CdAt2 [Fdd2, No. 43] by r2SCAN -> cell volume 1115 Å³, number of atoms in the cell 24
AlGaInP3 [Imm2, No. 44] by GFN1-xTB (tight binding) -> cell volume V (Z = 2) 277.7 Å³
Rh2RuZr3 [P-3m1, No. 164] by PBEsol -> volume of the conventional unit cell 102.6 Å³, number of atoms in the cell 6
C4HAs5 [P21/c, No. 14] by rVV10 -> unit cell volume (Z = 4) 678.0 Å³
Ca3B2N4 [R-3m] by r2SCAN -> volume of the conventional unit cell (hexagonal axes) 1174 Å³, number of atoms in the cell 81, volume per atom 14.50 Å³
La2PtAl3 [R-3m] by PBEsol -> unit cell volume (hexagonal axes, Z = 3) 370.4 Å³, volume per atom 20.58 Å³
KRuO3 [P63/mmc] by r2SCANh -> unit cell volume 152.0 Å³, number of formula units Z 2, volume per atom 15.20 Å³
Mo5Ti [Cmmm, No. 65] by r2SCAN -> cell volume 187.1 Å³, number of formula units Z 2, volume per atom 15.59 Å³
SnIn4Mg2Na8GeTeSe4S11 [P1, No. 1] by r2SCAN -> conventional cell volume 880.6 Å³, number of formula units Z 1
PtTaSe4 [P2/m, No. 10] by PBE+D3(BJ) -> unit cell volume (6 atoms) 130.4 Å³, volume per atom 21.73 Å³
ScRh3Si2 [Imma] by r2SCAN -> unit-cell volume (24 atoms) 364.3 Å³
Ge2SSe [P4/mmm, No. 123] by r2SCAN -> unit cell volume 83.92 Å³, number of formula units Z 1, volume per atom 20.98 Å³